Computed values

[r2SCAN] TlBa2TaO6 in Fm-3m, no. 225: total magnetic moment per formula unit = 0.00 μB
[r2SCAN] Fe5Pt6Pd in Cmmm, no. 65: net magnetic moment per formula unit = 19.14 μB
[r2SCAN] GeO2 in I-4, no. 82: net magnetic moment = 0.00 μB per formula unit
[r2SCAN] Li4TiO4 in Cmcm: total magnetic moment per formula unit = 0.00 μB
[r2SCAN] Mn3Co4Ga in I4/mmm, no. 139: net moment = 12.2 μB per formula unit
[r2SCAN] zircon-type ScPO4: total spin moment = 0.00 μB per formula unit
[vdW-DF-cx] MoCoIr in Imma, no. 74 (remark: doubtful: the smearing may have much effect on the result; another spin order may be lower): total magnetic moment = 0.86 μB/formula unit
[HSE06] Ba2CrNbSO5 in I4mm, no. 107 (remark: not the ground state): net magnetic moment = 3.0 μB per formula unit
[r2SCAN+rVV10] LiTl3Cl6 in Fm-3m: magnetic moment per formula unit = 0.00 μB
[r2SCAN+SOC] IrCo3Ni in Imm2, no. 44: net moment = 0.00 μB per formula unit
[r2SCAN] Sr3PbO4 in R3m, no. 160: total magnetic moment = 0.00 μB/formula unit
[PBEsol] Co5PdFe2 in R3m (remark: another spin order may be lower): net moment = 13.63 μB/formula unit
[HSE06+D3] Ge3Sb2O9 in P63/m, no. 176: total spin moment = 0.00 μB per formula unit
[r2SCAN] BaScO2F in P4/mmm, no. 123: total magnetic moment = 0.00 μB per formula unit
[r2SCAN] MgFeNi2C in P4/mmm (remark: other calculations of this phase find no net moment): magnetic moment = 1.94 μB per formula unit
[PBE] MnFeCo in Fmm2, no. 42 (remark: another spin order may be lower): total magnetic moment = 5.37 μB/formula unit
[r2SCAN] Mn3Pd7 in C2/m, no. 12: magnetic moment = 0.00 μB per formula unit
[r2SCAN+rVV10] Ga2MoO6 in P42/mnm: magnetic moment = 0.00 μB per formula unit
[r2SCAN+rVV10] ReBr3 in P21/m, no. 11: total spin moment = 0.00 μB per formula unit
[r2SCAN+rVV10] CsNb3Ge5 in P6/mmm, no. 191: net magnetic moment per formula unit = 0.00 μB
[r2SCAN] Rb2CuCr4O14·2H2O in P-1: net moment per formula unit = 1.00 μB
[r2SCAN] YMn2SiP in I4mm, no. 107 (remark: another spin order may be lower): magnetic moment = 4.20 μB per formula unit
[r2SCAN] ErCoB in Pnma (remark: 4f moments left out): net moment = 0.00 μB/formula unit
[r2SCAN+rVV10] Ru2SnP2 in I4/mmm: total spin moment = 0.00 μB per formula unit
[r2SCANh] zinc blende SiC: total magnetic moment per formula unit = 0.00 μB
[r2SCAN] Be2SnGeAs4 in I-4, no. 82: net moment = 0.00 μB per formula unit
[r2SCAN] FeCo7 in Cmmm, no. 65: net magnetic moment = 15.47 μB per formula unit
[r2SCAN] LaPm2Si4 in Immm, no. 71 (remark: 4f moments left out): magnetic moment = 0.00 μB per formula unit
[r2SCAN+U+rVV10] Cu5MoCl12 in C2/m, no. 12: total spin moment per formula unit = 0.00 μB
[r2SCAN] Sc4Te3 in I-43d: total spin moment per formula unit = 0.00 μB
[PBE] MnFePtNi in P4mm, no. 99 (remark: another spin order may be lower): magnetic moment = 7.35 μB per formula unit
[r2SCAN+rVV10] Sn4GeTe4Se in R3m, no. 160: magnetic moment per formula unit = 0.00 μB